Computed values

Task: estimate the PBEsol+DMFT at 600 K with a fixed double counting, paramagnetic result for Fe4Nb4Si7 [I4/mmm].
Answer: band gap of the paramagnetic state from DMFT 0.0 eV, mass enhancement m*/m from DFT+DMFT 1.47, linear specific-heat coefficient γ (DMFT, per f.u.) 48.5 mJ/(mol K²), maximum instantaneous local moment along a single axis (DMFT) 1.73 μ_B and DMFT persistent local moment 0.47 μ_B

Q: What does PBEsol+DMFT at 600 K with J = 1.1 eV and a fixed double counting, paramagnetic give for Ga12Co3Mn [Amm2] (j: 1.1, double counting: fixed, bands: pbesol, kelvin: 600)?
A: The band gap of the paramagnetic state from DMFT is 0.0 eV, the mass enhancement m*/m from DFT+DMFT is 1.78, the linear specific-heat coefficient γ (DMFT, per f.u.) is 36.2 mJ/(mol K²), the DMFT long-time local moment along one axis in the paramagnetic state, maximum over sites is 1.21 μ_B and the maximum instantaneous local moment along a single axis (DMFT) is 2.34 μ_B.

Q: What does r²SCAN+DMFT at 600 K with a fixed double counting, paramagnetic give for Ru3VGe2 [P4/nmm] (double counting: fixed, bands: r2scan, kelvin: 600)?
A: The band gap of the paramagnetic state from DMFT is 0.0 eV, the DMFT long-time local moment along one axis in the paramagnetic state, maximum over sites is 0.68 μ_B and the maximum instantaneous local moment along a single axis (DMFT) is 1.85 μ_B.

Q: What does PBEsol+DMFT at 600 K with a fixed double counting, paramagnetic give for MnGaGe [P4/nmm]?
A: The band gap of the paramagnetic state from DMFT is 0.0 eV, the maximum instantaneous local moment along a single axis (DMFT) is 3.00 μ_B and the DMFT long-time local moment along one axis in the paramagnetic state, maximum over sites is 2.55 μ_B.

Q: What does PBEsol+DMFT at 600 K with a fixed double counting, paramagnetic give for HoCrCoSi2 [P4/nmm] (double counting: fixed, bands: pbesol, kelvin: 600) (remark: 4f levels left out; 4f moments left out)?
A: The band gap of the paramagnetic state from DMFT is 0.0 eV, the mass enhancement m*/m from DFT+DMFT is 3.43, the linear specific-heat coefficient γ (DMFT, per f.u.) is 45.5 mJ/(mol K²), the DMFT persistent local moment is 1.93 μ_B and the equal-time local moment from DMFT is 2.75 μ_B.

Q: What does PBEsol+DMFT at 600 K with a fixed double counting, paramagnetic give for NaTiC2N4 [R-3m]?
A: The band gap of the paramagnetic state from DMFT is 0.0 eV, the mass enhancement m*/m from DFT+DMFT is 2.86, the linear specific-heat coefficient γ (DMFT, per f.u.) is 21.1 mJ/(mol K²), the maximum instantaneous local moment along a single axis (DMFT) is 1.47 μ_B and the DMFT long-time local moment along one axis in the paramagnetic state, maximum over sites is 0.70 μ_B.

Task: estimate the r²SCAN+DMFT at 600 K with a fixed double counting, paramagnetic result for Ni3Sc2Ge5 [Cmc21] (double counting: fixed, bands: r2scan, kelvin: 600).
Answer: band gap of the paramagnetic state from DMFT 0.0 eV, mass enhancement m*/m from DFT+DMFT 1.09, linear specific-heat coefficient γ (DMFT, per f.u.) 10.4 mJ/(mol K²), DMFT long-time local moment along one axis in the paramagnetic state, maximum over sites 0.05 μ_B and maximum instantaneous local moment along a single axis (DMFT) 0.99 μ_B

Q: What does PBEsol+DMFT at 600 K with a fixed double counting, paramagnetic give for AlGaMn [Amm2]?
A: The band gap of the paramagnetic state from DMFT is 0.0 eV, the mass enhancement m*/m from DFT+DMFT is 3.19, the linear specific-heat coefficient γ (DMFT, per f.u.) is 28.0 mJ/(mol K²), the maximum instantaneous local moment along a single axis (DMFT) is 2.36 μ_B and the DMFT long-time local moment along one axis in the paramagnetic state, maximum over sites is 1.44 μ_B.

Q: What does PBEsol+DMFT at 600 K with a fixed double counting, paramagnetic give for FeMo6Ta5 [Immm]?
A: The band gap of the paramagnetic state from DMFT is 0.0 eV, the mass enhancement m*/m from DFT+DMFT is 1.41, the linear specific-heat coefficient γ (DMFT, per f.u.) is 24.8 mJ/(mol K²), the equal-time local moment from DMFT is 2.118 μ_B and the DMFT persistent local moment is 1.06 μ_B.